Computed values

| Crystal | Symmetry | Theory | Result |
|---|---|---|---|
| Sr4Nb3MoO12 | No. 229 | HSE06 hybrid DFT | highest Mo on-site moment magnitude within atom-centered spheres 1.38 μ_B; highest Nb on-site moment magnitude within atom-centered spheres 0.23 μ_B |
| Sr2Cu(HSeO3)2(SeO3)2 | No. 2 | HSE06 hybrid DFT | highest Cu on-site moment magnitude within atom-centered spheres 0.74 μ_B |
| CsMnScCl6 | No. 149 | HSE06 hybrid DFT | highest Mn on-site moment magnitude within atom-centered spheres 4.50 μ_B |
| BaNi3(P2O7)2 | P21/c | HSE06 hybrid DFT | highest Ni on-site moment magnitude within atom-centered spheres 1.75 μ_B |
| Rb3LiCa2F9 | No. 164 | HSE06 hybrid DFT | highest F on-site moment magnitude within atom-centered spheres 0.17 μ_B |
| C12H10Cu2N4O8 | No. 14 | HSE06 hybrid DFT | highest Cu on-site moment magnitude within atom-centered spheres 0.74 μ_B |
| GeV3O9 | No. 9 | HSE06 hybrid DFT | highest V on-site moment magnitude within atom-centered spheres 0.63 μ_B |
| Bi3MgZn2O8 | P-1 | HSE06 hybrid DFT | highest O on-site moment magnitude within atom-centered spheres 0.16 μ_B; highest Bi on-site moment magnitude within atom-centered spheres 0.12 μ_B |
| BaRhV2O8 | No. 147 | HSE06 hybrid DFT | highest Rh on-site moment magnitude within atom-centered spheres 0.57 μ_B |
| Zn2NiSbO6 | P21/m | HSE06 hybrid DFT | highest Ni on-site moment magnitude within atom-centered spheres 1.00 μ_B |
| Ba2MnPuO6 | Fm-3m | HSE06 hybrid DFT | highest Mn on-site moment magnitude within atom-centered spheres 3.90 μ_B; highest Pu on-site moment magnitude within atom-centered spheres 2.71 μ_B; highest O on-site moment magnitude within atom-centered spheres 0.10 μ_B |
| BiMnO4 | No. 88 | HSE06 hybrid DFT | highest Mn on-site moment magnitude within atom-centered spheres 1.60 μ_B |